First-principles data

crystal	symmetry	theory	conventional cell volume (Z = 2) [Å³]	volume per atom [Å³]
LaCu4Al	Cmmm	r2SCAN meta-GGA	194.4	16.20